Computed values

[r2SCAN] Pd4Au3 (Immm): energy above hull = 12 meV/atom, cohesive energy = 3.89 eV/atom, states at Fermi level = 0.93 per eV per atom, unenhanced Sommerfeld coefficient = 15.33 mJ/(mol K²), density = 15.08 g/cm³, formation energy with spin-orbit coupling = -0.095 eV/atom
[PBEsol] InP: mean linear thermal expansion coefficient at 300 K = 4.512 10⁻⁶/K, mean Grüneisen parameter at 300 K = 0.610, heat capacity at constant pressure at 300 K = 45.34 J/(mol K), entropy at 298.15 K = 64.54 J/(mol K); vs observed: linear thermal expansion coefficient 4.6 10⁻⁶/K (sphalerite, 300 K), Grüneisen parameter 0.6 (high-temperature value, thermal expansion), heat capacity 45.2 J/(mol K) (zincblende, 300 K, labelled c_v), standard entropy 59.8 J/(mol K) (298 K)
[r2SCAN] BaO4Y2 (Pnma, #62): isochoric heat capacity (50 K) = 25.9 J/(mol K), isochoric heat capacity (100 K) = 70.0 J/(mol K), isochoric heat capacity (200 K) = 125.3 J/(mol K), isochoric heat capacity (298 K) = 147.7 J/(mol K), isochoric heat capacity (600 K) = 167.3 J/(mol K), isochoric heat capacity (1000 K) = 171.5 J/(mol K)
[a learned potential, harmonic, at constant volume, without any electrons' part, on a structure that the potential relaxed and DFT didn't] Be31InPTe31 (P1, #1): harmonic heat capacity at 298 K by a learned potential = 1312 J/(mol K)
[a learned potential, harmonic, on a structure that the potential relaxed and DFT didn't] As16Cd12Mg5Sr7 (C2/m, #12), element: Mg: ratio of the lowest phonon gap's upper edge to its lower (1 if there is no gap) by a learned potential = 1.07, zero-point energy by a learned potential = 25.0 meV per atom, vibrational entropy at 298 K by a learned potential = 1560 J/(mol K), mean frequency of Mg's vibrations by a learned potential = 195 cm⁻¹, root-mean-square displacement of Mg along one axis at 298 K by a learned potential = 0.159 Å
[r2SCAN] C3Ga3Mn4Y2 (C2, #5): energy above hull = 15 meV/atom, cohesive energy = 4.75 eV/atom, states at Fermi level = 0.33 per eV per atom, unenhanced Sommerfeld coefficient = 9.4 mJ/(mol K²), density = 6.53 g/cm³
[PBEsol+DMFT] MoTaW2 (Immm, #71): electronic heat capacity coefficient γ = 3.732 mJ/(mol K²)
[PBEsol+DMFT] C3Nb2W2 (C2/m, #12), cell parameters taken from Ta2Nb2C3: electronic heat capacity coefficient γ = 6.881 mJ/(mol K²)
[r2SCAN] CuNi3Se6 (R3, #146): energy above hull = 92 meV/atom, cohesive energy = 3.54 eV/atom, states at Fermi level = 0.50 per eV per atom, unenhanced Sommerfeld coefficient = 11.7 mJ/(mol K²), density = 6.70 g/cm³
[r2SCAN] Ga2Mg4Zn (R-3m, #166): energy above hull = 68 meV/atom, cohesive energy = 2.09 eV/atom, states at Fermi level = 0.36 per eV per atom, unenhanced Sommerfeld coefficient = 5.95 mJ/(mol K²), density = 3.62 g/cm³
[PBEsol] BaLiP (Cmcm, #63): heat capacity at constant pressure at 300 K = 69.33 J/(mol K), entropy at 298.15 K = 98.46 J/(mol K)
[PBEsol+DMFT] HfZrAg2, (110) film, about 7 Å thick, with Nb for the outermost Zr: electronic heat capacity coefficient γ = 9.204 mJ/(mol K²)